DFT-r2SCAN gives BaCdLa<sub>2</sub>O<sub>5</sub> (I4/mcm) an electron effective mass of 0.95 m0.
DFT-r2SCAN predicts that SnTi<sub>4</sub>Zn<sub>3</sub> (Pmma) has a magnetization M of 0.0 μB/atom.
r²SCAN+rVV10 gives C14H9BrN2 (P21) a C<sub>46</sub> of 4.8 GPa.
r²SCAN+rVV10 gives Cl<sub>18</sub>PaTa<sub>6</sub> (R-3) an energy above the hull (EAH) of 0.0 meV atom⁻¹, a crystal binding energy relative to isolated atoms of 4.94 eV per atom, a mass per unit volume of 5.11 g/cm3 and a formation energy with SOC of -1.716 eV per atom.